According to r2SCAN+rVV10, F-43m ZnSe(100) on P63/mmc WSe2(0001), fit 2 has a work of separation per unit area of 0.318 J m-2, a minimum interfacial distance of 2.91 Å and an interface dipole of 0.503 eV.
According to r2SCAN+rVV10, an iridium(001) coating on hafnium oxide (001) (baddeleyite structure) (remark: this method failed a lab check: a work of adhesion's change between two substrates) has an interface separation energy of 2.08 J m-2, a work of adhesion (capped at twice the metal surface energy) of 2.08 J m-2 and a wetting angle θ of 115 °.
At the r2SCAN+rVV10 level, a niobium(110) coating on lanthanum scandate (100) (orthorhombic perovskite type) (remark: this method failed a lab check: a work of adhesion's change between two substrates) shows an interface separation energy of 2.04 J m-2, a work of adhesion (capped at twice the metal surface energy) of 2.04 J m-2 and a wetting angle θ of 100 °.
According to r2SCAN+rVV10, lead selenide (110)/bismuth oxytelluride (103) has a work of separation per unit area of 0.62 J m-2 and a minimum interfacial distance of 2.36 Å.
According to r2SCAN+rVV10, Pm-3m ScRh3(110) on F-43m ScAuSn(110) (remark: this method failed a lab check: work of separation) has a work of separation per unit area of 3.81 J m-2.
According to r2SCAN+rVV10, Ti8Se3(001)/cubic tantalum nitride (100) has a work of separation per unit area of 3.06 J m-2, a minimum interfacial distance of 1.97 Å and a contact potential Vc of 1.01 eV.
According to r2SCAN+rVV10, TaNi2(001)/t-ZrO2(001) (remark: this method failed a lab check: work of separation) has a work of separation per unit area of 1.61 J m-2.
According to r2SCAN+rVV10, I-42d CuAlS2(110) on R3m GeTe(11-20) has a work of separation per unit area of 0.355 J m-2, a minimum interfacial distance of 2.63 Å and an interface dipole of 0.872 eV.
According to r2SCAN+rVV10, NaScO2(10-14)/Ba2ZnN2(001) has a work of separation per unit area of 0.72 J m-2, a minimum interfacial distance of 2.14 Å and an interface dipole of 1.54 eV.
At the r2SCAN+rVV10 level, dinickel silicide (100)/monoclinic bismuth vanadate (010) (remark: this method failed a lab check: work of separation) shows a work of separation per unit area of 1.45 J m-2.
According to r2SCAN+rVV10, Ru7B3(11-20)/BeO2H2(001) (remark: this method failed a lab check: work of separation) has a work of separation per unit area of 0.804 J m-2.
At the r2SCAN+rVV10 level, lithium phosphate (110)/tin dioxide (101) shows a work of separation per unit area of 1.26 J m-2, a minimum interfacial distance of 1.84 Å and an interface dipole of -0.861 eV.